Simulation summary

crystal	space group	theory	remark	magnetic moment [μB per formula unit]
trigonal Eu2H6Mg	No. 164	r2SCAN	-	14.00
cubic BiFeO6Sr2	No. 225	AM05	not the ground state	2.93
tetragonal europium orthoniobate	-	r2SCAN	-	6.0
monoclinic HO3Sb	No. 9	r2SCAN	-	0.00
orthorhombic O6Sc3Tm	No. 73	r2SCAN	4f moments left out	0.00
tetragonal GeMn4Ni15	No. 123	r2SCAN	-	23.09
tetragonal CsF5MgSr	No. 129	r²SCAN+rVV10	-	0.00
half-Heusler TiCoSb	F-43m	r²SCAN+D4	-	0.00
trigonal O5Si2Tl2	No. 150	r²SCAN+rVV10	-	0.00
Ag2HgSnSeS3	P1	r²SCAN+rVV10	-	0.00
Mn2Zr3SiSn3	P63/mcm	PBE	another spin order may be lower	6.42
LuAlTe3	C2/m	HSE06+D3	-	0.00
trigonal Cr3Hf2N6Nb	No. 156	LDA	another spin order may be lower	6.57
ZrCrTa2C4	C2/m	HSEsol	another spin order may be lower	2.46
monoclinic Br3Cl3Rb2V2	No. 6	PBEsol+SOC	not the ground state	6.00
Heusler Fe2SnV	-	HSE06	in its own antiferromagnetic order	0.00
tetragonal HfN2Ti	No. 123	r2SCAN	-	0.00
PuIn3	Pm-3m	HSE06	not the ground state; doubtful	5.54
tetragonal AlCr	No. 129	r2SCAN	-	0.00
trigonal CoCuIn2Ni2	No. 156	PBEsol	another spin order may be lower	0.73
tetragonal Ga9Gd2Os2Ru3	No. 107	r2SCAN	-	0.00
CsSnIO6	P312	r²SCANh	-	0.00
orthorhombic Cu2Ni5Ru	No. 71	r2SCAN	another spin order may be lower	4.75
orthorhombic manganese thiogallate	No. 33	r2SCAN	-	0.00
Cs2BaIrO4	I-4m2	vdW-DF-C09	not the ground state	0.00
Tc2Os3C	P63/mmc	r2SCAN	-	0.00
monoclinic AgLu11O28Ta4	No. 5	r²SCANh	-	0.00
orthorhombic AlCaF7Mg	No. 74	r2SCAN	-	0.00
TiB2O5	Amm2	r²SCAN+rVV10	-	0.00
K2CoCl4	P21/m	r²SCAN+U	the magnetic order is undecided	0.00
orthorhombic Bi3Na	No. 65	r²SCAN+rVV10	-	0.00
Ba4P2O	Pbca	r²SCAN+rVV10	-	0.00